Computed values

We ran HSE06 + SOC on the In0.125Al0.8125Ga0.0625As0.1875P0.8125/In0.3125Al0.6875As0.5P0.5 interface on GaAs(110) and found that its conduction band offset ΔEc (positive if lower in In0.125Al0.8125Ga0.0625As0.1875P0.8125) is 0.100 eV, its valence band offset ΔEv (positive if lower in In0.3125Al0.6875As0.5P0.5) is -0.249 eV, its theoretical band gap of In0.125Al0.8125Ga0.0625As0.1875P0.8125 is 2.061 eV and its theoretical band gap of In0.3125Al0.6875As0.5P0.5 is 1.912 eV. When the In0.0625Al0.75Ga0.1875N/GaN interface on GaN(0001) is calculated with HSE06 + SOC, the conduction band offset ΔEc (positive if lower in In0.0625Al0.75Ga0.1875N) is -0.698 eV, the theoretical band gap of In0.0625Al0.75Ga0.1875N is 4.361 eV and the theoretical band gap of GaN is 3.223 eV. We ran HSE06 + SOC on the InAsSb (Sb content 81.25%)/InSb interface on InAs0.375Sb0.625(001) (remark: a layer has next to no gap) and found that its conduction band offset ΔEc (positive if lower in InAs0.1875Sb0.8125) is 0.242 eV, its valence band offset ΔEv (positive if lower in InSb) is -0.124 eV, its theoretical band gap of InAs0.1875Sb0.8125 is -0.00460 eV and its theoretical band gap of InSb is 0.113 eV. When the AlAsP (P content 6.25%)/AlGaAs (Al content 25%) interface on Al0.25Ga0.75As(001) is calculated with HSE06 + SOC, the conduction band offset ΔEc (positive if lower in AlAs0.9375P0.0625) is 0.103 eV, the valence band offset ΔEv (positive if lower in Al0.25Ga0.75As) is -0.468 eV, the theoretical band gap of AlAs0.9375P0.0625 is 1.985 eV and the theoretical band gap of Al0.25Ga0.75As is 1.620 eV. We ran HSE06 + SOC on Ge/Si0.84375Ge0.15625 on Ge(001) and found that its conduction band offset ΔEc (positive if lower in Ge) is -0.645 eV, its valence band offset ΔEv (positive if lower in Si0.84375Ge0.15625) is 0.440 eV, its theoretical band gap of Ge is 0.716 eV and its theoretical band gap of Si0.84375Ge0.15625 is 0.510 eV. We ran HSE06 + SOC on the InGaP (In content 56.25%)/InAlP (In content 50%) interface on Al0.9375Ga0.0625As(001) and found that its conduction band offset ΔEc (positive if lower in In0.5625Ga0.4375P) is 0.052 eV, its valence band offset ΔEv (positive if lower in In0.5Al0.5P) is 0.314 eV, its theoretical band gap of In0.5625Ga0.4375P is 1.828 eV and its theoretical band gap of In0.5Al0.5P is 2.194 eV. We ran HSE06 + SOC on the AlN/AlGaN (Al content 6.25%) interface on AlN(0001) and found that its conduction band offset ΔEc (positive if lower in AlN) is -1.347 eV, its theoretical band gap of AlN is 5.636 eV and its theoretical band gap of Al0.0625Ga0.9375N is 3.453 eV. We ran a dielectric-dependent hybrid + SOC on LaAl0.25Y0.75O3/LaScO3 on LaScO3(001) (remark: this method failed a lab check: barrier for electrons) and found that its conduction band offset ΔEc (positive if lower in LaAl0.25Y0.75O3) is -0.551 eV. We ran HSE06 + SOC on the MgZnO (Mg content 25%)/ZnO interface on ZnO(0001) and found that its conduction band offset ΔEc (positive if lower in Mg0.25Zn0.75O) is -0.362 eV, its theoretical band gap of Mg0.25Zn0.75O is 3.037 eV and its theoretical band gap of ZnO is 2.472 eV. When the GaAsSb (Sb content 75%)/Al0.4375Ga0.5625As0.4375Sb0.5625 interface on InP(001) is calculated with HSE06 + SOC, the conduction band offset ΔEc (positive if lower in GaAs0.25Sb0.75) is 0.280 eV, the valence band offset ΔEv (positive if lower in Al0.4375Ga0.5625As0.4375Sb0.5625) is 0.370 eV, the theoretical band gap of GaAs0.25Sb0.75 is 0.634 eV and the theoretical band gap of Al0.4375Ga0.5625As0.4375Sb0.5625 is 1.28 eV. We ran HSE06 + SOC on the GaP/In0.3125Ga0.6875As0.25P0.75 interface on GaP(001) and found that its conduction band offset ΔEc (positive if lower in GaP) is -0.100 eV, its valence band offset ΔEv (positive if lower in In0.3125Ga0.6875As0.25P0.75) is -0.364 eV, its theoretical band gap of GaP is 2.218 eV and its theoretical band gap of In0.3125Ga0.6875As0.25P0.75 is 1.754 eV. When the ZnSe/Hg0.375Zn0.625S0.5625Se0.4375 interface on ZnSe(001) is calculated with HSE06 + SOC, the conduction band offset ΔEc (positive if lower in ZnSe) is -0.847 eV, the valence band offset ΔEv (positive if lower in Hg0.375Zn0.625S0.5625Se0.4375) is 0.0251 eV, the theoretical band gap of ZnSe is 2.32 eV and the theoretical band gap of Hg0.375Zn0.625S0.5625Se0.4375 is 1.50 eV. When the InGaP (In content 12.5%)/In0.125Al0.125Ga0.75P interface on GaP(110) is calculated with HSE06 + SOC, the conduction band offset ΔEc (positive if lower in In0.125Ga0.875P) is -0.067 eV, the valence band offset ΔEv (positive if lower in In0.125Al0.125Ga0.75P) is 0.066 eV, the theoretical band gap of In0.125Ga0.875P is 2.028 eV and the theoretical band gap of In0.125Al0.125Ga0.75P is 2.027 eV. When the BaTiO3/SrZrO3 interface on PbSnO3(001) is calculated with a dielectric-dependent hybrid + SOC (remark: this method failed a lab check: barrier for electrons), the conduction band offset ΔEc (positive if lower in BaTiO3) is 1.933 eV. When the KTaO3/CaZrO3 interface on SrTiO3(001) is calculated with a dielectric-dependent hybrid + SOC (remark: this method failed a lab check: barrier for electrons), the conduction band offset ΔEc (positive if lower in KTaO3) is 2.279 eV. We ran a dielectric-dependent hybrid + SOC on the SrZrO3/BiSc0.25Y0.75O3 interface on Ca0.5Pb0.5ZrO3(001) (remark: this method failed a lab check: barrier for electrons) and found that its conduction band offset ΔEc (positive if lower in SrZrO3) is -0.916 eV.